First-principles data

formula  space group  case  method  result
Cs3BrI2  C2/m  at 3 GPa  PBE+D3(BJ)  mean electron effective mass 0.44 electron masses
Na4I3F  Pm-3m  -  GGA-PBEsol  elastic Debye temperature 183.2 K
CuTlF4  R-3m  -  r²SCAN  calculated band gap 0.00 eV
CsBaH₃  #127  -  r²SCAN+rVV10  density 3.39 g/cm³; energy above competing phases 93 meV/atom; cohesive energy 2.42 eV/atom